crystal & symmetry & method & highest polar LO phonon frequency [cm^-1] \\
\hline
BaZn2V2O8 & P-3 & r²SCAN & 1053 \\